{"compound": "C3Se8", "space_group": "P-1", "method": "HSE06+D3", "unit-cell volume (22 atoms) [Å³]": 557.0, "volume per atom [Å³]": 25.32}
{"compound": "trigonal MgSe3Zn2", "space_group": "P-3m1", "method": "PBEsol", "unit cell volume (Z = 2) [Å³]": 227.8, "volume per atom [Å³]": 18.98}
{"compound": "tetragonal AlBiCd2Cl4", "space_group": "I4_1/amd", "method": "r2SCAN", "cell volume V [Å³]": 1077, "number of atoms in the cell": 32}
{"compound": "monoclinic NaSbO2 (sodium metaantimonite)", "space_group": "C2/c", "method": "HSE06", "unit-cell volume [Å³]": 262.6, "number of atoms in the cell": 16, "volume per atom [Å³]": 16.41}